Calculated properties

formula; space group; functional; result
KMg3Pd(AsO4)3; C2/c, #15; r2SCAN; "electrons per atom (filled shells, As 4p) 1.2; band centre from the valence band top (filled shells, As 4p) -6.44 eV; electrons per atom (filled shells, O 2p) 5.1; band centre from the valence band top (filled shells, O 2p) -4.17 eV"
Co6Ge2P; P-62m, #189; r2SCAN; "electrons per atom (filled shells, P 3p) 3.7; band centre from the Fermi level (filled shells, P 3p) -6.11 eV"
Mg2TiNbN4; P2/m, #10; r2SCAN; "electrons per atom (filled shells, Ti 3d) 2.3; band centre from the Fermi level (filled shells, Ti 3d) -4.39 eV; electrons per atom (filled shells, Nb 4d) 3.1; band centre from the Fermi level (filled shells, Nb 4d) -5.04 eV; electrons per atom (filled shells, N 2p) 4.5; band centre from the Fermi level (filled shells, N 2p) -4.48 eV"
Cu2Ru3O8; C2/m; r2SCAN+U; "electrons per atom (filled shells, Cu 3d) 9.3; band centre from the valence band top (filled shells, Cu 3d) -3.92 eV; electrons per atom (filled shells, Ru 4d) 5.9; band centre from the valence band top (filled shells, Ru 4d) -3.88 eV; electrons per atom (filled shells, O 2p) 4.9; band centre from the valence band top (filled shells, O 2p) -4.81 eV"
Yb2Ni12As7; P-6; r2SCAN; "electrons per atom (filled shells, Yb 5d) 2.3; electrons per atom (filled shells, Yb 4f) 13.7; band centre from the Fermi level (filled shells, Yb 4f) -0.41 eV; electrons per atom (filled shells, Ni 3d) 8.9; band centre from the Fermi level (filled shells, Ni 3d) -2.15 eV; electrons per atom (filled shells, As 4s) 1.5"
Pb2GdAl3O8; Pn-3m, #224; r2SCAN; "electrons per atom (filled shells, Gd 4f) 7.1; band centre from the valence band top (filled shells, Gd 4f) -2.59 eV; electrons per atom (filled shells, Al 3p) 0.7; band centre from the valence band top (filled shells, Al 3p) -3.30 eV; electrons per atom (filled shells, O 2p) 5.1; band centre from the valence band top (filled shells, O 2p) -2.14 eV"
Rb2TlHoF6; I4/m, #87; r2SCAN; "electrons per atom (filled shells, Rb 4p) 6.0; band centre from the valence band top (filled shells, Rb 4p) -8.92 eV; electrons per atom (filled shells, Tl 6s) 1.9; band centre from the valence band top (filled shells, Tl 6s) -1.94 eV; electrons per atom (filled shells, Tl 6p) 0.4; band centre from the valence band top (filled shells, Tl 6p) -3.10 eV"
ScMn2SiC; Cmcm; r2SCAN; "electrons per atom (filled shells, C 2p) 3.3; band centre from the Fermi level (filled shells, C 2p) -3.79 eV"
VNi5Pt6; Cmmm, #65; r2SCAN; "electrons per atom (filled shells, V 3d) 3.8; band centre from the Fermi level (filled shells, V 3d) -2.82 eV; electrons per atom (filled shells, Ni 3d) 8.7; band centre from the Fermi level (filled shells, Ni 3d) -2.02 eV; electrons per atom (filled shells, Pt 5d) 9.0; band centre from the Fermi level (filled shells, Pt 5d) -3.97 eV"
La8P3Se4F; R-3m; r2SCAN+rVV10; "electrons per atom (filled shells, Se 4p) 4.5; band centre from the Fermi level (filled shells, Se 4p) -4.28 eV; electrons per atom (filled shells, F 2p) 5.6; band centre from the Fermi level (filled shells, F 2p) -7.38 eV"
VPt9In2; P4/mmm, #123; r2SCAN; "electrons per atom (filled shells, V 3d) 3.7; band centre from the Fermi level (filled shells, V 3d) -2.33 eV; electrons per atom (filled shells, Pt 5d) 9.0; band centre from the Fermi level (filled shells, Pt 5d) -3.41 eV; electrons per atom (filled shells, In 5s) 1.2; band centre from the Fermi level (filled shells, In 5s) -6.43 eV"
Na3Ti2O2(PO4)2F; Fmm2; r2SCAN; "electrons per atom (filled shells, Ti 3d) 2.0; band centre from the valence band top (filled shells, Ti 3d) -2.69 eV; electrons per atom (filled shells, P 3p) 1.0; band centre from the valence band top (filled shells, P 3p) -5.10 eV; electrons per atom (filled shells, O 2p) 5.0; band centre from the valence band top (filled shells, O 2p) -2.45 eV"
C16H8O9Sn3; P-1, #2; r2SCAN+rVV10; "electrons per atom (filled shells, C 2p) 2.5; band centre from the valence band top (filled shells, C 2p) -5.22 eV; electrons per atom (filled shells, O 2p) 4.7; band centre from the valence band top (filled shells, O 2p) -3.97 eV"
Sr2AuGe2Si; Fmmm, #69; r2SCAN; "electrons per atom (filled shells, Si 3p) 3.4; band centre from the Fermi level (filled shells, Si 3p) -3.09 eV"
Sr4AgSn8; Pmm2, #25; r2SCAN; "electrons per atom (filled shells, Ag 4d) 9.8; band centre from the Fermi level (filled shells, Ag 4d) -5.24 eV; electrons per atom (filled shells, Sn 5s) 1.6; band centre from the Fermi level (filled shells, Sn 5s) -6.97 eV; electrons per atom (filled shells, Sn 5p) 3.1; band centre from the Fermi level (filled shells, Sn 5p) -2.01 eV"
CeIn2GaBr6; P21/c; r2SCAN+U; "electrons per atom (filled shells, Ce 5d) 1.6; electrons per atom (filled shells, Ce 4f) 1.2; band centre from the valence band top (filled shells, Ce 4f) -0.12 eV; electrons per atom (filled shells, In 5s) 1.9; band centre from the valence band top (filled shells, In 5s) -2.41 eV; electrons per atom (filled shells, In 5p) 0.8"
Pd5In2Ga; Pbam; r2SCAN; "electrons per atom (filled shells, Ga 4s) 1.1; band centre from the Fermi level (filled shells, Ga 4s) -7.24 eV; electrons per atom (filled shells, Ga 4p) 2.1; band centre from the Fermi level (filled shells, Ga 4p) -3.82 eV"
Tl3SbCl6; P21/c, #14; r2SCAN+rVV10; "electrons per atom (filled shells, Cl 3p) 5.4; band centre from the valence band top (filled shells, Cl 3p) -2.85 eV"
Ca9In3N2; P-3m1, #164; r2SCAN; "electrons per atom (filled shells, In 5s) 1.6; band centre from the valence band top (filled shells, In 5s) -5.07 eV; electrons per atom (filled shells, In 5p) 3.4; band centre from the valence band top (filled shells, In 5p) -0.89 eV; electrons per atom (filled shells, N 2p) 4.9; band centre from the valence band top (filled shells, N 2p) -2.24 eV"
YGa4; Imma, #74; r2SCAN; "electrons per atom (filled shells, Y 4d) 2.3; band centre from the Fermi level (filled shells, Y 4d) -2.74 eV; electrons per atom (filled shells, Ga 4s) 1.1; band centre from the Fermi level (filled shells, Ga 4s) -6.22 eV; electrons per atom (filled shells, Ga 4p) 2.0; band centre from the Fermi level (filled shells, Ga 4p) -3.84 eV"
TbHS; P-6m2; r2SCAN; "electrons per atom (filled shells, Tb 5d) 2.0; electrons per atom (filled shells, H 1s) 1.1; band centre from the valence band top (filled shells, H 1s) -3.03 eV; electrons per atom (filled shells, S 3p) 4.6; band centre from the valence band top (filled shells, S 3p) -2.54 eV"
Mg6PdSb2; P-62m, #189; r2SCAN; "electrons per atom (filled shells, Pd 4d) 9.7; band centre from the Fermi level (filled shells, Pd 4d) -3.25 eV; electrons per atom (filled shells, Sb 5s) 1.9; band centre from the Fermi level (filled shells, Sb 5s) -9.50 eV; electrons per atom (filled shells, Sb 5p) 4.9; band centre from the Fermi level (filled shells, Sb 5p) -2.78 eV"
Cs4CeNp3Se8; R-3m; r2SCAN+rVV10; "electrons per atom (filled shells, Cs 5p) 6.0; band centre from the valence band top (filled shells, Cs 5p) -9.59 eV; electrons per atom (filled shells, Ce 5d) 1.7; electrons per atom (filled shells, Ce 4f) 1.2; band centre from the valence band top (filled shells, Ce 4f) -0.21 eV; electrons per atom (filled shells, Np 6d) 1.9"
Y5In3; P63/mcm, #193; r2SCAN; "electrons per atom (filled shells, Y 4d) 1.9; band centre from the Fermi level (filled shells, Y 4d) -1.14 eV; electrons per atom (filled shells, In 5s) 1.2; band centre from the Fermi level (filled shells, In 5s) -5.34 eV; electrons per atom (filled shells, In 5p) 2.6; band centre from the Fermi level (filled shells, In 5p) -1.25 eV"
C14H12O2; P-1; r2SCAN+rVV10; "electrons per atom (filled shells, C 2p) 2.8; band centre from the valence band top (filled shells, C 2p) -4.32 eV; electrons per atom (filled shells, H 1s) 0.7; band centre from the valence band top (filled shells, H 1s) -5.13 eV; electrons per atom (filled shells, O 2p) 4.4; band centre from the valence band top (filled shells, O 2p) -3.93 eV"
A15 Nb3Ir; -; r2SCAN; "electrons per atom (filled shells, Nb 4d) 4.2; band centre from the Fermi level (filled shells, Nb 4d) -2.47 eV; electrons per atom (filled shells, Ir 5d) 7.7; band centre from the Fermi level (filled shells, Ir 5d) -3.60 eV"
BaAg2SiSe2S2; Fmm2; r2SCAN+rVV10; "electrons per atom (filled shells, Ag 4d) 9.9; band centre from the valence band top (filled shells, Ag 4d) -4.01 eV; electrons per atom (filled shells, Ba 5p) 6.0; band centre from the valence band top (filled shells, Ba 5p) -13.40 eV; electrons per atom (filled shells, Si 3p) 2.2; electrons per atom (filled shells, Se 4p) 4.9"
GdRhPt; Imma, #74; r2SCAN; "electrons per atom (filled shells, Pt 5d) 8.9; band centre from the Fermi level (filled shells, Pt 5d) -3.81 eV"
Y2MnPt7P3; I-4m2, #119; r2SCAN; "electrons per atom (filled shells, P 3p) 3.7; band centre from the Fermi level (filled shells, P 3p) -5.52 eV"
BaPaBeAs3; P21/m, #11; r2SCAN+rVV10; "electrons per atom (filled shells, Ba 5p) 6.0; band centre from the valence band top (filled shells, Ba 5p) -13.03 eV; electrons per atom (filled shells, Pa 6d) 2.9; electrons per atom (filled shells, Pa 5f) 1.6; band centre from the valence band top (filled shells, Pa 5f) -0.87 eV; electrons per atom (filled shells, As 4s) 1.5"
TaVNiPt; Pmmm, #47; r2SCAN; "electrons per atom (filled shells, Ta 5d) 4.1; band centre from the Fermi level (filled shells, Ta 5d) -2.80 eV; electrons per atom (filled shells, V 3d) 4.0; band centre from the Fermi level (filled shells, V 3d) -1.76 eV; electrons per atom (filled shells, Ni 3d) 8.8; band centre from the Fermi level (filled shells, Ni 3d) -2.20 eV"
La7CoAu2; C2/c; r2SCAN; "electrons per atom (filled shells, Au 5d) 9.5; band centre from the Fermi level (filled shells, Au 5d) -4.74 eV"